Simulation summary

According to r2SCAN, Sr$_{2}$MgPd$_{2}$Al (space group Ibam, orthorhombic) has a free-carrier plasma energy without interband screening of 4.08 eV, a lowest of the three principal unscreened plasma energies of 2.44 eV, a lowest-energy plasmon of 7.33 eV, a −ε′/ε″ (633 nm) of 1.0, a solar absorptance α$_{s}$ (opaque) of 31 % and a visible light transmission (VLT) through a 10 nm film of 42 %.

According to r2SCAN, the (001) surface plane of NaCuZr$_{2}$F$_{11}$ (space group P$\bar{1}$, triclinic) (outermost layer a half layer of Na, subsurface F) has a surface energy γ of 0.43 J/m².

According to r2SCAN+rVV10, against HSE06's band edges, the point defect Sn$_\text{In}$ in Ag$_{3}$InGa$_{2}$Se$_{6}$ (space group I$\bar{4}$, tetragonal) has a deepest defect level measured from the nearest band edge of 0.09 eV and a dopant donor ionisation energy from the conduction-band edge of 0.09 eV.

According to r2SCAN, Y$_{4}$SnTe$_{4}$ (space group C2/m, monoclinic) (under biaxial strain of -0.75% in the (100) plane) has a maximum distance from Y to its first-shell neighbors of 3.142 Å and a strain along the (100) plane normal of 0.538 %.

At the HSE06 level, AgMoO$_{2}$(AsO$_{4}$) (space group P2$_{1}$2$_{1}$2$_{1}$, orthorhombic) shows a computed minimum direct band gap of 3.39 eV, a computed electronic band gap E$_{g}$ with SOC included of 3.26 eV and a computed minimum vertical band gap in the presence of SOC of 3.29 eV.

At the r2SCAN+U level, Mg6VO8 (space group Fm-3m) shows a shear elastic modulus of 94.9 GPa, a Young's modulus E of 235 GPa, a lateral contraction ratio ν of 0.24, a D$_{calc}$ of 3.64 g/cm^3, a bulk modulus B of 150 GPa and a universal anisotropy index A^U of 0.65.

At the r2SCAN level, MnFe$_{3}$Al (space group P2$_{1}$/c, monoclinic) shows a ρλ product along the least favorable axis of 14.9 ×10⁻¹⁶ Ω m² and a degree of transport spin polarisation of 86 %.

According to HSE06+D3, rock salt SrS has a computed energy gap of 3.35 eV. When it is measured, the band gap is 4.1 eV (298 K).